Computed values

CuPRu (#216) / PET-OMat-S (machine-learned potential) / formation enthalpy: -0.2 eV atom⁻¹
PSnW2 (#99) / LDA / lowest Γ-point phonon frequency excluding acoustic modes (imaginary reported as negative): 116.8 cm⁻¹
CdSiN2 (I-42d), +2.4% biaxial strain in the (001) plane, other dimensions held / LDA / lowest Γ-point phonon frequency excluding acoustic modes (imaginary reported as negative): 118.2 cm⁻¹ / orientationally averaged electronic relative permittivity εr,∞: 5.900 / direction-averaged n(0): 2.429 / birefringence (ne − no): -0.078
Al6Fe2Ge3Tm (#191) / PBE / lattice constant a: 7.885 Å / c-axis length: 3.776 Å
AlFe2GaMn2W2 (#115) / r2SCAN / minimum Fe–Al interatomic distance: 2.58 Å / minimum Mn–Ga interatomic distance: 2.58 Å / minimum W–Fe interatomic distance: 2.58 Å / minimum W–Mn interatomic distance: 2.58 Å
GaAsSb (Sb content 68.75%)/InAlAs (In content 43.75%) heterojunction grown on InP(001) / HSE06 + spin-orbit coupling / CBO (In0.4375Al0.5625As relative to GaAs0.3125Sb0.6875): -0.013 eV / VBO (GaAs0.3125Sb0.6875 relative to In0.4375Al0.5625As): 0.889 eV / calculated bandgap of GaAs0.3125Sb0.6875: 0.652 eV / calculated bandgap of In0.4375Al0.5625As: 1.528 eV
CaCoRhB2 (I-4m2) / r2SCAN / bulk modulus B0: 101 GPa
amorphous TiO2, Ga on Ti's site, mean over sites, Fermi level at the valence band's top, against α-Ga and ω-Ti / r2SCAN (remark: the same calculation in HSE06 failed its lab check; a learned potential made the glass) / defect formation enthalpy in charge state 0: 5.80 eV / defect formation enthalpy in charge state -1: 6.29 eV / defect formation enthalpy in charge state -2: 9.21 eV / defect formation enthalpy in charge state -3: 12.29 eV
AsBa2In2Sn2 (#12) / r2SCAN / unscreened free-carrier plasma energy ħω_p: 3.21 eV / lowest principal unscreened plasma frequency: 0.96 eV / lowest plasmon energy: 10.91 eV / solar absorptance αs (opaque): 46 % / visible light transmittance of a 10 nm film: 28 % / width of the photon-energy range with hyperbolic dispersion: 0.06 eV
CdNpMoO6 (P42nm) / r2SCAN / valence-band hole effective mass within the ab plane: 25 m_e / c-axis hole mass mh,c: 20 m_e
Si2Te2I (P-1), sheet, 2 layers / HSE06+D3 / cleavage energy Ecl: 0.1 J m⁻²
Ba2HfMoO6 (I4/mmm) / r2SCAN+U / max. phonon frequency: 805 cm⁻¹ / ⟨ωph⟩: 294 cm⁻¹ / Debye temperature from the mean lattice vibrational frequency: 564 K / largest phonon band gap: 51 cm⁻¹ / vibrational zero-point energy: 54.7 meV/atom / constant-volume specific heat (Cv, 298 K): 0.318 kJ/(kg K)
Ag2Sr3Zn4 (#12) / r2SCAN / real part of the dielectric function at 633 nm: -12 / imaginary permittivity ε″ at 633 nm: 8.5
CsMnO12P4 (#4) / r2SCAN+U and HSE06 / second-order elastic constant C46: -8.1 GPa
AcCu2La3O8 (#99) / r2SCAN+U / convex hull distance ΔE_hull: 12 meV/atom / mass density: 7.24 g cm⁻³ / formation energy with SOC: -2.924 eV atom⁻¹
AsSiZr (#62) / r2SCAN / zz component of the Zr electric-field-gradient tensor in its principal axis system: 3.53 ×10²¹ V/m² / (Vxx − Vyy)/Vzz at the Zr site: 0.87 / magnitude of CQ(Zr): 15.0 MHz / highest ν_NQR(Zr): 4.06 MHz / zz component of the Si electric-field-gradient tensor in its principal axis system: -6.15 ×10²¹ V/m² / (Vxx − Vyy)/Vzz at the Si site: 0.15